r2SCAN gives Sn₂In₂Ir₃ (space group C2/m, #12) a states at Fermi level with spin-orbit coupling of 0.64 per eV per atom.
r2SCAN gives Al₃Ta₅ (space group Cmmm, #65) a states at Fermi level with spin-orbit coupling of 0.57 per eV per atom and a cohesive energy with spin-orbit coupling of 6.28 eV/atom.
r2SCAN predicts that SnY (space group Cmcm, #63) has a states at Fermi level with spin-orbit coupling of 0.53 per eV per atom.
r2SCAN predicts that Zn₆Cu₂Pt (space group P3̄m1, #164) has a states at Fermi level with spin-orbit coupling of 0.19 per eV per atom and a cohesive energy with spin-orbit coupling of 2.60 eV/atom.